Calculated properties

Crystal  Space group  System  Functional  Result
CoFeRh4S8 (cobalt iron rhodium sulfide)  #216  neutral missing Co atom (V_{Co}), μ_Co at the Co-rich limit  r2SCAN  unrelaxed formation energy 1.38 eV; change of net moment 5 μB
Ba2ZrPdO6 (barium zirconium palladium oxide)  #225  -  PBEsol  Poisson's ratio (Hill average) 0.259; longitudinal speed of sound in a polycrystal 6.491 km/s; transverse speed of sound in a polycrystal 3.702 km/s; elastic Debye temperature 515.1 K
(H3O)Cl·5H2O  #57  -  r2SCAN+rVV10  mean Bader basin volume (O) 18.4 Å³; mean Bader basin volume (H) 1.8 Å³; mean Bader basin volume (Cl) 33.3 Å³
CaSnSe2 (calcium tin selenide)  #123  -  r2SCAN+rVV10  shear modulus 31.1 GPa; Young's modulus 78.5 GPa; Poisson ratio 0.26; density 4.98 g/cm³; hydrostatic bulk modulus 55.1 GPa; universal anisotropy index 1.6
La2Pd4GaGe3  P-4m2  -  r2SCAN  states at the Fermi level per eV per atom of its element (Ge 4p) 0.54
Mg-In compound Mg4In3  #176  -  r2SCAN  plasma frequency 6.20 eV; rms Fermi velocity 9.04 ×10⁵ m/s; resistivity times mean free path 12.4 ×10⁻¹⁶ Ω m²; lowest plasma frequency 6.08 eV; highest plasma frequency 6.42 eV; resistivity times mean free path along best axis 11.2 ×10⁻¹⁶ Ω m²
V3W  Immm  -  r2SCAN  colour CIELAB (L*) 79; colour CIELAB (a*) 0.00; colour CIELAB (b*) 2; colour CIELAB (C*) 2
BiInS2 (bismuth indium sulfide)  #166  -  HSE06  energy of formation -0.33 eV/atom
PbPuO4 (lead plutonium oxide)  #57  -  r2SCAN+U  sizes of spin moments (with spin-orbit coupling, Pu) 1.71 μB; net spin moment (with spin-orbit coupling) 1.88 μB per formula unit
Ra2In2O5 (radium indium oxide)  #46  Sn-for-In substitution (Sn_{In}), position 4a, x/a = 0, y/b = 0, z/c = 0.5  HSE06  transition level above valence band (+1/0) 1.87 eV; transition level below conduction band (+1/0) 0.01 eV
La-Zn compound La5Zn  #123  -  r2SCAN  colour CIELAB (L*) 84; colour CIELAB (a*) 1; colour CIELAB (b*) -2; colour CIELAB (C*) 2
GdVO3 (gadolinium vanadium oxide)  #62  -  r2SCAN+U  thermal pressure at 300 K (a) 3.2 MPa/K; thermal pressure at 300 K (b) 4.5 MPa/K; thermal pressure at 300 K (c) 4.4 MPa/K
bismuth indate (BiInO3)  #62  -  r2SCAN  density 8.50 g/cm³; energy above competing phases 51 meV/atom; cohesive energy 4.16 eV/atom
CuZn2MnS4 (copper zinc manganese sulfide)  #121  -  r2SCAN with spin–orbit coupling  orbital moments (spins along c, Cu) 0.023 μB; orbital moments (spins along a, Cu) 0.035 μB
Au-Ag-In compound AuAg5In2  #55  neutral antisite In on the Ag sublattice (In_{Ag}) (site 2 of 3), 32 atoms per supercell, pure elements as reference  r2SCAN+D3(BJ)-ATM  defect formation energy 0.28 eV
CuIn4SbS8  R3m  electrons  HSE06 with spin–orbit coupling  Seebeck coefficient at 900 K (doping 1e+18 per cm³) -133 μV/K; Seebeck coefficient at 900 K (doping 1e+19 per cm³) -162 μV/K; Seebeck coefficient at 900 K (doping 1e+20 per cm³) -84 μV/K
Pd2Cu5Ag  I4/mmm  -  r2SCAN  unscreened plasma energy of free electrons 6.92 eV; least unscreened plasma energy over polarisations 6.74 eV; plasmonic quality −ε1/ε2 at 633 nm 0.67; sunlight absorbed by an opaque piece 32 %; daylight through a 10 nm film 31 %; width of hyperbolic range 0.00 eV
KUSiO5  #15  -  r2SCAN+U  sizes of spin moments (with spin-orbit coupling, U) 0.82 μB
RbSr(CO3)F  #187  -  r2SCAN  bulk modulus 50 GPa
Zr2Ti2C3 (zirconium titanium carbide)  #12  -  r2SCAN  states at the Fermi level 0.38 per eV per atom
Ba-Sc-Pd-Sn compound Ba2ScPd4Sn3  #115  -  r2SCAN  states at Fermi level with spin-orbit coupling 0.53 per eV per atom
V-Fe-Pd compound V2FePd6  #69  -  r2SCAN  field gradient Vzz (V) -1.55 ×10²¹ V/m²; field gradient's asymmetry (V) 0.22; quadrupole coupling size (V) 1.95 MHz; highest NQR line (V) 0.415 MHz
LaY(AsO4)2  #82  at T = 600 K  r2SCAN  frequency below which heat is carried (50%) 76 cm-1; frequency below which heat is carried (90%) 228 cm-1
YMnAlS4 (yttrium manganese aluminum sulfide)  #74  -  r2SCAN  vibrational free energy (50 K) 40 meV/atom; vibrational free energy (100 K) 37 meV/atom; vibrational free energy (200 K) 22 meV/atom; vibrational free energy (298 K) -3 meV/atom; vibrational free energy (600 K) -121 meV/atom; vibrational free energy (1000 K) -336 meV/atom